Calculated properties

- filled skutterudite ThOs4P12: DFT-r2SCAN Th 6d PDOS per atom integrated over occupied states 2.5, DOS-weighted average of E − E_VBM over occupied Th 6d states -5.14 eV, Th 5f PDOS per atom integrated over occupied states 0.8, DOS-weighted average of E − E_VBM over occupied Th 5f states -2.45 eV, Os 5d PDOS per atom integrated over occupied states 7.1, DOS-weighted average of E − E_VBM over occupied Os 5d states -3.26 eV
- PdO2 (space group R-3m, rhombohedral): r2SCAN+rVV10 hole effective mass mh* in the (001) plane 4.6 m_e, hole effective mass along [001] 2.9 m_e
- hexagonal Cr2AlC (0001)/monoclinic LuTaO4 (010): r2SCAN+rVV10 (remark: this method failed a lab check: work of separation) work of separation 1.71 J/m²
- KBaPuO4 (space group I4mm): DFT-r2SCAN net magnetization 0.0 μ_B/atom
- TlSr2Al2F11 (space group I4/mmm): DFT-r2SCAN ΔE_hull 9 meV per atom, cohesive energy per atom 5.19 eV/atom, crystallographic density Dx 4.65 g cm⁻³, formation energy per atom including spin-orbit coupling -3.771 eV/atom
- Ga2O3, S_i diffusion, β-phase, q = +2: RPA+ on HSE06's orbitals (remark: this method missed its lab check) migration barrier along [0 1 0] 0.85 eV
- ZnHPO4·H2O (space group P1, triclinic): BSE on r2SCAN linear dichroism at the O 1s absorption edge 2.42 Mb, BSE depth of the lowest-energy O K-edge XAS peak below the CBM -1.0 eV
- LiHfPtIn (space group F-43m, cubic): MACE-MPA-0 (machine-learned potential) lowest zone-center optical phonon frequency (negative if imaginary) 131.0 1/cm
- PbSTe (space group P63mc, hexagonal), same cell size and shape as SnSTe: r2SCAN+rVV10 lowest zone-center optical phonon frequency (negative if imaginary) -33.95 1/cm
- Fr2TlMo3F12 (space group R-3m, rhombohedral): r2SCAN+U magnitude of CQ(Mo) 5.87 MHz, highest-frequency Mo NQR line 1.75 MHz
- ScInO (space group R-3m, rhombohedral): SevenNet-0 (machine-learned potential) (remark: doubtful: it relaxed to a cell whose proportions differ from the given one's by over 8%) elastic constant C11 52.55 GPa, elastic constant C12 64.47 GPa, elastic constant C13 11.61 GPa, elastic constant C33 53.30 GPa, elastic constant C44 -72.47 GPa
- K3Na2ReO6 (space group C2/m, monoclinic): DFT-r2SCAN mean atomic volume 14 A^3/atom
- FeCmO3 (space group Pnma): r2SCAN+U max. atomic-sphere spin moment ms 6.37 Bohr magnetons, mean spin splitting ⟨ΔEs⟩ of the filled bands (topmost 1 eV) 0.013 eV, mean spin-splitting energy over the first 1 eV of the unoccupied bands 0.006 eV, energy of the lowest competing magnetic order relative to the lowest altermagnetic order 3.0 meV per magnetic atom
- VF5 (space group P4/n, tetragonal): vdW-DF2 lowest zone-center optical phonon frequency (negative if imaginary) 48.98 1/cm
- NbRh2Au (space group Pmmn): DFT-r2SCAN wavelength of the dip in reflectivity 540 nm, dip reflectivity R_dip 57 %
- BaCdBO3F (space group P-6, hexagonal), same cell size and shape as BaZnBO3F: r2SCAN+D3(BJ)-ATM lowest zone-center optical phonon frequency (negative if imaginary) 72.61 1/cm, direction-averaged optical dielectric constant 3.081, polarization-averaged long-wavelength refractive index 1.755, linear birefringence (e-ray index minus o-ray index) -0.044
- orthorhombic Ni2Si: BLYP (remark: it relaxed far from the starting structure) aggregate shear modulus 39.6 GPa, E (polycrystalline average) 109 GPa, isotropic Poisson ratio ν 0.383, elastic constant C11 163 GPa, elastic constant C12 154 GPa, elastic constant C13 119 GPa [expt.: Young's modulus 160.88 GPa]
- In5Al (space group I4/mcm): DFT-r2SCAN theoretical VBM–CBM gap 0.0 eV
- NiAs-type CrTe (space group P63/mmc): DFT-r2SCAN thermal pressure coefficient along the a axis at 300 K 2.9 MPa/K, thermal pressure coefficient along the b axis at 300 K 2.9 MPa/K, thermal pressure coefficient along the c axis at 300 K 3.4 MPa/K
- YGaO3 (space group C2/c, monoclinic), electron carriers: r2SCAN + SOC peak thermoelectric power factor per relaxation time at 300 K 2.7 ×10¹⁰ W/(m K² s), peak thermoelectric power factor per relaxation time at 600 K 7.4 ×10¹⁰ W/(m K² s), peak thermoelectric power factor per relaxation time at 900 K 13 ×10¹⁰ W/(m K² s)
- K3NaMg2F9 (space group P-3m1, trigonal): DFT-r2SCAN ρλ figure of merit along the worst transport axis 103 ×10⁻¹⁶ Ω m², transport spin polarisation -100 %
- RhSnTe (space group P21/c, monoclinic), valence-band holes: HSE06 + SOC maximum power factor per unit relaxation time (PF/τ) for Seebeck magnitudes ≥ 100 μV/K at 300 K 12 ×10¹⁰ W/(m K² s)
- Rb2PtTe2 (space group Immm, orthorhombic): HSE06 + SOC 900 K conductivity-to-relaxation-time ratio (undoped) 0.0011 ×10¹⁸ per Ω m s
- C7H10B2O5 (space group P-1): r2SCAN+rVV10 mh* along a 1.1 m_e, hole effective mass mh* at 11° from [001] 19 m_e
- La2Rh3AlSi4 (space group P-4m2): DFT-r2SCAN bare Drude plasma energy 4.13 eV, smallest principal Drude plasma energy ħω_p 2.43 eV, lowest plasmon excitation energy 15.71 eV, plasmonic figure of merit −ε′/ε″ at 633 nm 0.06, solar absorptance of an opaque sample 44 %, fraction of daylight transmitted by a 10-nm-thick film 34 %
- Li2AlO(BO3) (space group P21/c, monoclinic): DFT-r2SCAN one-dimensional r.m.s. amplitude of vibration of lithium atoms at 298 K 0.112 Å, one-dimensional r.m.s. amplitude of vibration of aluminum atoms at 298 K 0.076 Å, one-dimensional r.m.s. amplitude of vibration of boron atoms at 298 K 0.081 Å, one-dimensional r.m.s. amplitude of vibration of oxygen atoms at 298 K 0.093 Å
- La2AuAl7 (space group P-4m2): DFT-r2SCAN unscreened plasma frequency 2.12 eV, root-mean-square Fermi velocity 3.90 ×10⁵ m/s, ρλ 47.0 ×10⁻¹⁶ Ω m², ħω_p,min 1.73 eV, highest plasma frequency ωp in any direction 2.29 eV, electrical resistivity times electron mean free path (ρ·λ) for transport along the best axis 40.8 ×10⁻¹⁶ Ω m²
- Fe4Al3Ge (space group P4/mmm, tetragonal), (001) surface plane, half a plane of Ge termination above Fe: DFT-r2SCAN displacement of surface germanium atoms away from the middle of the slab -0.01 Å
- Sc2CoAl4Ge2 (space group I4/mmm, tetragonal): DFT-r2SCAN ħω_p 3.0 eV, root-mean-square Fermi velocity 0.52 ×10⁶ m/s, ħω_ln 23 meV, root-mean-square phonon energy ħω_2 weighted by electron–phonon coupling 25 meV, λ⟨(ħω)²⟩ 110 meV², λ-weighted median phonon energy 24 meV
- Sr2AgSbO6 (space group P21/c, monoclinic): DFT-r2SCAN energy offset between the first and second valence bands 0.00 eV
- CoP2 (space group P21/c, monoclinic), nitrogen substitutional on phosphorus, 4e site, x = 0.16, y = 0.13, z = 0.82, in the growth limit that most favours the defect: r2SCAN with HSE06 band edges (remark: further charges may be stable) midgap formation energy 2.47 eV
- ScTi2Mo (space group P4/mmm, tetragonal): DFT-r2SCAN DOS at the Fermi level 0.89 per eV per atom